{"formula": "RbNiCrF6", "sg": "F-43m", "xc": "PBE", "conventional cell volume (Z = 4) [Å³]": 513.0}
{"formula": "BaHfPb2O6", "sg": "No. 216", "xc": "r²SCAN+rVV10", "conventional cell volume [Å³]": 588.3, "number of atoms in the cell": 40}
{"formula": "CdAlAsSe", "sg": "No. 156", "xc": "r2SCAN", "conventional cell volume [Å³]": 101.6, "number of formula units Z": 1}
{"formula": "In5ScN6", "sg": "No. 157", "xc": "LDA", "conventional cell volume (12 atoms) [Å³]": 178.7, "volume per atom [Å³]": 14.89}
{"formula": "paraelectric LiNbO3", "sg": "No. 167", "xc": "PBEsol", "conventional cell volume (hexagonal axes) [Å³]": 317.3, "number of atoms in the cell": 30}
{"formula": "cementite-type Pd3Si", "xc": "PBEsol", "conventional cell volume (Z = 4) [Å³]": 227.0}
{"formula": "Cs6B2SO5", "sg": "Pm", "xc": "r²SCAN+D3(BJ)", "conventional cell volume (14 atoms) [Å³]": 449.9}
{"formula": "Sn4PbGeSi2", "sg": "No. 8", "xc": "r2SCAN", "conventional cell volume [Å³]": 479.2, "number of atoms in the cell": 16}